{"compound": "InY4N2S", "space_group": "No. 187", "method": "r2SCAN", "average Y Bader charge [e]": 1.73, "average In Bader charge [e]": -1.31, "average N Bader charge [e]": -2.06, "average S Bader charge [e]": -1.50}
{"compound": "Mn2TiC2", "space_group": "No. 164", "system": "double counting: fixed, bands: r2scan, kelvin: 600", "method": "r2SCAN+DMFT at 600 K with a fixed double counting", "percentage of magnetic-ion-derived states at the poorer edge of the DMFT gap E_g, reported as 0 if E_g is zero or set by a wide band [%]": 0.00}
{"compound": "1:2 ordered perovskite Ta2MgBa3O9", "system": "magnesium-on-barium antisite (MgBa), Wyckoff site 1a, (x, y, z) = (0, 0, 0), atomic chemical potentials minimizing the defect formation energy", "method": "r2SCAN with HSE06 band edges", "defect formation energy with E_F halfway between the VBM and CBM [eV]": 1.74}
{"compound": "tetragonal Hf3Ge2(100)/fcc Au(111), lattice match 2", "method": "r2SCAN+rVV10", "work of separation per unit area [J/m²]": 3.42, "minimum distance across the interface d_min [Å]": 2.53, "ΔΦ (Hf3Ge2 relative to Au) [eV]": -1.78}
{"compound": "Cr2MnSe2S2", "space_group": "No. 216", "method": "r2SCAN", "elastic constant C11 [GPa]": 112, "elastic constant C12 [GPa]": 62.5, "elastic constant C44 [GPa]": 39.9}
{"compound": "ordered MoSSe0.5Te0.5", "space_group": "No. 8", "method": "rVV10", "hole effective mass (harmonic mean over directions) [m₀]": 0.927, "arithmetic mean of the Voigt and Reuss shear moduli [GPa]": 32.64, "aggregate Young's modulus Y (VRH) [GPa]": 80.83, "ν_VRH": 0.238}
{"compound": "La4As2PSe", "space_group": "P2/m", "method": "r2SCAN+rVV10", "interband ε_2 at 3 eV": 6.8, "interband ε_2 at 5 eV": 7.7}
{"compound": "scheelite CrErO4", "method": "r2SCAN+U", "absolute value of eQV_zz/h at the oxygen nucleus [MHz]": 3.26, "highest pure quadrupole resonance frequency of oxygen [MHz]": 0.911}
{"compound": "Al2InP3", "space_group": "No. 9", "method": "PBEsol", "hole effective mass (harmonic mean over directions) [m₀]": 0.298, "arithmetic mean of the Voigt and Reuss shear moduli [GPa]": 40.91, "aggregate Young's modulus Y (VRH) [GPa]": 104.8, "ν_VRH": 0.281, "Vickers hardness predicted by an empirical model [GPa]": 6.177, "longitudinal sound velocity v_l (polycrystalline) [km/s]": 6.380}
{"compound": "PtKF6(11-20) surface", "space_group": "No. 166", "system": "11.4 Å thin film", "method": "r2SCAN+D3(BJ)+SOC", "E_surf [J/m²]": 0.19}
{"compound": "YAG (Y3Al5O12)", "space_group": "Ia-3d", "system": "Cl on O's site, in the growth that favours it most", "method": "r2SCAN with HSE06 band edges", "remark": "further charges may be stable", "defect formation energy with E_F halfway between the VBM and CBM [eV]": 1.38}
{"compound": "AgMoO2(PO4)", "space_group": "P21/c", "system": "Ag vacancy, site 4e at 0.08 0.21 0.13, in the growth that favours it most", "method": "r2SCAN with HSE06 band edges", "remark": "further charges may be stable", "defect formation energy with E_F halfway between the VBM and CBM [eV]": 0.46}
{"compound": "MoTeS on Mo0.25W0.75Se2", "method": "r2SCAN+rVV10 with HSE06 band edges", "remark": "this method failed a lab check: barrier for holes", "valence band discontinuity ΔE_v (positive if higher in Mo0.25W0.75Se2) [eV]": 0.854}
{"compound": "V2MgO4", "space_group": "No. 2", "method": "r2SCAN+U", "energy above the ground-state hull [meV atom⁻¹]": 57, "density [g/cm^3]": 4.29, "observed": "V2MgO4 (magnesiocoulsonite, Fd-3m): density = 4.31 g/cm³"}
{"compound": "AmCa2SbO6", "space_group": "No. 7", "method": "r2SCAN", "μ_Am [μB]": 5.39}
{"compound": "Sc3Ni4As4", "space_group": "Immm", "method": "r2SCAN", "interband ε_2 at 0.5 eV": 25, "interband ε_2 at 0.75 eV": 27, "interband ε_2 at 1 eV": 22, "interband ε_2 at 1.25 eV": 21, "interband ε_2 at 1.5 eV": 19, "interband ε_2 at 2 eV": 19}
{"compound": "β-Si3N4", "system": "magnesium-magnesium pair (MgSi–MgSi)", "method": "HSE06", "remark": "the host may rearrange around Mg_Si–Mg_Si(0); the host may rearrange around Mg_Si–Mg_Si(-1)", "(0/-) thermodynamic transition level above the valence band edge [eV]": 1.12, "(0/-) thermodynamic transition level below the conduction band edge [eV]": 4.65}
{"compound": "interface between PdGe and AlGaN2(000-1)", "method": "r2SCAN with HSE06 band edges", "remark": "this method failed its lab check", "n-type Schottky barrier [eV]": 2.66, "p-type Schottky barrier [eV]": 1.53}
{"compound": "PbRbAs", "space_group": "No. 186", "method": "r2SCAN+rVV10", "m_e* [m₀]": 0.30}
{"compound": "Y2OS2", "space_group": "No. 14", "method": "r2SCAN shifted to the HSE06 gap", "direct absorption onset at α = 1 μm⁻¹ [eV]": 3.71, "computed absorption onset energy minus bandgap [eV]": 0.13, "direct absorption onset at α = 10 μm⁻¹ [eV]": 4.16, "direct optical absorption coefficient α at λ = 589 nm [per μm]": 0.00, "theoretical maximum power conversion efficiency of a 0.5 μm thick solar cell from direct absorption [%]": 0.5}
{"compound": "Ti3S2Se3Te", "space_group": "No. 156", "system": "+1.8% shear deformation between [11-20] and [1-100]", "method": "HSE06", "computed band gap [eV]": 0.00}
{"compound": "AgTi2", "space_group": "No. 139", "method": "r2SCAN", "CIE L*": 82, "CIE 1976 a* coordinate": -2, "CIELAB b*": 1, "CIELAB chroma": 2}
{"compound": "Ir3Ni3Ti2", "space_group": "No. 47", "method": "r2SCAN", "Ni–Ir nearest-neighbor distance [Å]": 2.58, "Ti–Ni nearest-neighbor distance [Å]": 2.61}
{"compound": "FeCd2GeO4", "space_group": "No. 1", "system": "at a temperature of 300 K", "method": "r2SCAN+U", "phonon thermal conductivity in the a direction inside one 100 nm grain [W/mK]": 1.2, "grain-interior phonon thermal conductivity parallel to b at 100 nm grain size [W/mK]": 1.1, "κ_L ∥ c (within one 100 nm grain) [W/mK]": 1.1}